DFT results

- CsCl-type PdIn, +1.6% uniaxial strain along [110], other dimensions held: r2SCAN lowest optical phonon at the zone centre (negative if imaginary) 126.2 cm⁻¹